First-principles data

| formula | symmetry | case | theory | remark | result | experiment |
|---|---|---|---|---|---|---|
| rhombohedral ZrS2 | R-3m, rhombohedral | zirconium-site vacancy (VZr) | hybrid DFT (HSE06) | - | (0/-2) thermodynamic transition level above the valence band edge 1.33 eV; (0/-2) thermodynamic transition level below the conduction band edge 0.30 eV | - |
| tetragonal Ag2HgGeS4 (001) surface | I-42m, tetragonal | - | DFT (r2SCAN) | - | surface IP 5.3 eV | - |
| schafarzikite-type MgSb2O4 | - | at 600 K | DFT (r2SCAN) | - | 3rd-order/2nd-order force ratio in percent for thermal displacements with classical statistics 23; 4ph percentage of the scattering rate of heat-carrying modes 27; percent of lattice heat conduction due to interband phonon tunneling 21 | - |
| rhombohedral GdAgO2 | R-3m, rhombohedral | - | hybrid DFT (HSE06) | - | calculated bandgap energy 3.7 eV | - |
| Cmcm YGe(111) on Cmcm YSi(111), fit 2 | - | - | r2SCAN+rVV10 | - | work per unit area to separate the interface into two free surfaces 2.17 J m-2; d_min (film–substrate) 2.60 angstrom; contact potential difference Φ(YGe) − Φ(YSi) 0.0980 eV | - |
| hexagonal Mn3NiSb4 | P6_3/mmc, hexagonal | - | DFT (r2SCAN) | - | max. atomic moment 3.70 μB; volume magnetization μ0M 0.78 T; magnitude of the spin polarisation of the Fermi-level density of states 16 %; lowest energy among non-FM spin configurations, referenced to FM 9.8 meV per magnetic atom | - |
| brownmillerite Ba2In2O5 | - | substitutional potassium impurity at the barium site (KBa), in the growth that favours it most | r2SCAN with HSE06 band edges | further charges may be stable | formation energy in the 0 charge state with the Fermi level at the valence band maximum 1.77 eV; formation energy in the -1 charge state with the Fermi level at the valence band maximum 2.06 eV | - |
| Ca2Cu3Si | Cm | - | DFT (r2SCAN) | - | elastic constant C44 32.9 GPa; elastic constant C55 31.6 GPa; elastic constant C66 35.2 GPa; elastic constant C15 -1.7 GPa; elastic constant C25 11.3 GPa; elastic constant C35 -12.9 GPa | - |
| monoclinic Sb3Se4 | C2/m, monoclinic | - | r2SCAN+rVV10, from the Fermi surface | - | ⟨ħω_p⟩ 2.24 eV | - |
| Sc4ZrO | C2/c | (100) surface, ending in half a plane of Sc over Sc and Zr | DFT (r2SCAN) | - | WF 3.2 eV | - |
| tetragonal FePd6Ag | P4/mmm, tetragonal | - | DFT (r2SCAN) | - | number of electrons in occupied 3d states per Fe atom 6.3; iron 3d band centre (filled states only, Fermi level at zero) -3.99 eV; number of electrons in occupied 4d states per Pd atom 9.3; palladium 4d band centre (filled states only, Fermi level at zero) -2.63 eV; number of electrons in occupied 4d states per Ag atom 9.8; silver 4d band centre (filled states only, Fermi level at zero) -4.35 eV | - |
| orthorhombic Ba2MnS3 | Cmcm, orthorhombic | - | r2SCAN+rVV10 | - | formation energy from the elements -2.0 eV atom⁻¹ | - |
| monoclinic RbScP2S7 | C2, monoclinic | - | r2SCAN+rVV10 | - | distance to the convex hull 0.0 meV atom⁻¹; atomisation energy per atom 4.06 eV atom⁻¹; mass per unit volume 2.54 g/cc | - |
| orthorhombic TbNpPo4 | Imm2, orthorhombic | - | r2SCAN+rVV10 | - | ρλ along the worst axis 123 ×10⁻¹⁶ Ω m²; spin polarization of the current -21 % | - |
| tetragonal Ti5Rh | P4/mmm, tetragonal | - | DFT (r2SCAN) | - | average volume per atom 16 A^3/atom | - |
| Rb3CeU2Se6 | C2/m | - | r2SCAN+rVV10 | - | nearest-neighbour U–Se distance 2.97 angstrom; nearest-neighbour Ce–Se distance 3.00 angstrom; nearest-neighbour Rb–Se distance 3.43 angstrom | - |
| orthorhombic RuPdGaAl | Pmmm, orthorhombic | - | DFT (r2SCAN) | - | elastic constant C44 87.3 GPa; elastic constant C55 101 GPa; elastic constant C66 110 GPa | - |
| tetragonal Na2TlAlO4 | I-4, tetragonal | - | DFT (r2SCAN) | - | average volume per atom 14 A^3/atom | - |
| monoclinic La3Ni4Zn2 | C2/m, monoclinic | - | DFT (r2SCAN) | - | density of states at the Fermi level 0.60 per eV per atom | - |
| monoclinic Li2GeO3 | Cc, monoclinic | - | DFT (r2SCAN) | - | softest optical mode frequency at q = 0 (negative if unstable) 135.2 cm⁻¹ | - |
| monoclinic Cs3Y2PaS6 | C2/m, monoclinic | - | r2SCAN+rVV10 | - | electric field gradient Vzz at Y 2.02 ×10²¹ V/m²; electric field gradient asymmetry η at the yttrium nucleus 0.02 | - |
| cubic AlSb | - | +1.5% biaxial strain in the (110) plane | DFT (r2SCAN) | - | mass per unit volume 4.102 g/cc; average nearest-neighbor distance 2.685 angstrom; minimum distance from Sb to its nearest neighbors 2.685 angstrom; maximum distance from Sb to its first-shell neighbors 2.704 angstrom; (110) out-of-plane strain -0.835 % | unstrained AlSb (F-43m): density = 4.26 g/cm³ (300 K) |
| rhombohedral Y2LuAlO6 | R-3, rhombohedral | - | DFT (r2SCAN) | - | lattice parameter along the a axis 5.603 angstrom; c-axis lattice parameter 13.33 angstrom; mass per unit volume 6.538 g/cc; average nearest-neighbor distance 2.011 angstrom; mean bond length at the Y site for 6-fold coordination 2.342 angstrom | - |
| CdZnO2 | Pna21 | - | r2SCAN + spin-orbit coupling | The undoped crystal's own electrons and holes change the coefficient by 10 μV/K or more up to 10¹⁹ per cm³ at 600 K and up to 10²⁰ at 900 K, and the second set's often at heavier doping and lower temperature too. Those values, of which some even have their sign reversed, hang on the gap, and on giving electrons and holes the same relaxation time. r2SCAN usually makes a gap too narrow. HSE06 gives these bands a gap of 1.59 eV | thermopower of the undoped material at 300 K assuming DOS-proportional scattering -739 uV/K; thermopower of the undoped material at 600 K assuming DOS-proportional scattering -341 uV/K; thermopower of the undoped material at 900 K assuming DOS-proportional scattering -214 uV/K | - |
| orthorhombic Na2LiSrBr5 | Cmc2_1, orthorhombic | - | r2SCAN+rVV10 | - | formation energy from the elements -1.9 eV atom⁻¹ | - |
| orthorhombic GeSSe | Pmn2_1, orthorhombic | - | HSE06+D3(BJ) | - | calculated bandgap energy 0.5 eV | - |
| tetragonal FrTl2Cl3 | I4/mmm, tetragonal | - | r2SCAN+rVV10 shifted to the HSE06 gap | - | photon energy hν at the 1 per micron onset of direct absorption 4.00 eV; calculated blueshift of the absorption onset from the bandgap 0.02 eV; photon energy hν at the 10 per micron onset of direct absorption 4.52 eV; direct-transition absorption coefficient α(589 nm) 0.00 per μm; photovoltaic efficiency limit of a 0.5 μm film from direct optical transitions 0.0 % | - |
| monoclinic VSb3(PO4)4 | Pm, monoclinic | - | r2SCAN+U | - | d ln M/d ln V 0.11; B 37.1 GPa | - |
| two-layer pseudowollastonite (CaSiO3) | C2/c | - | DFT (r2SCAN) | - | one-dimensional r.m.s. amplitude of vibration of calcium atoms at 298 K 0.092 angstrom; one-dimensional r.m.s. amplitude of vibration of silicon atoms at 298 K 0.072 angstrom; one-dimensional r.m.s. amplitude of vibration of oxygen atoms at 298 K 0.100 angstrom | - |
| Cd4S3Se | Pmm2 | - | SOGGA | doubtful: the k-mesh, or the interpolation on it, may be too coarse | static dielectric constant 10 | - |
| tetragonal InS | I4/mmm, tetragonal | indium-site vacancy (VIn) | r2SCAN with HSE06 band edges | - | (0/-1) thermodynamic transition level above the valence band edge 0.00 eV; (0/-1) thermodynamic transition level below the conduction band edge 0.62 eV | - |
| Ti4ZnN2 | P63/mmc | - | DFT (r2SCAN) | the magnetic order is undecided | max. atomic moment 0.22 μB; volume magnetization μ0M 0.09 T; magnitude of the spin polarisation of the Fermi-level density of states 7 %; lowest energy among non-FM spin configurations, referenced to FM 2 meV per magnetic atom | - |